Simulation summary

[r²SCAN] KLiSi2O5 (space group P21): energy above hull = 0.0 meV/atom, cohesive energy = 5.69 eV/atom, density = 2.57 g/cm³